| Formula | Symmetry | Theory | Computed electronic band gap [eV] |
|---|---|---|---|
| Ni6Cu2C | Fm-3m | HSEsol | 0.00 |